First-principles data

ZnHf₃P₂N₈ (R-3m, no. 166) by r²SCAN -> net magnetisation per formula unit 0.00 Bohr magnetons
TaVSe₅ (I4mm, no. 107) by GGA-PBE (remark: another spin order may be lower) -> magnetic moment 0.92 μB per formula unit
In2GeTe (I-42d) by GGA-PBEsol -> magnetic moment per formula unit 0.00 μB
Ba3Al2O6 (I4/mmm) by r2SCAN+rVV10 -> total magnetic moment 0.00 μB per formula unit
MoFe₂Al (Fm-3m, no. 225) by revPBE (remark: other calculations of this phase find no net moment) -> total magnetic moment per formula unit 0.84 μB
CeThO₄ (Fd-3m, no. 227) by r²SCAN -> magnetic moment 0.00 μB/formula unit
K₃NdV₂O₈ (P2₁/m, no. 11) by r²SCAN (remark: 4f moments left out) -> magnetic moment 0.00 μB/formula unit
Ga₂AlS₄ (P-3m1, no. 164) by r2SCAN+rVV10 -> total magnetic moment per formula unit 0.00 μB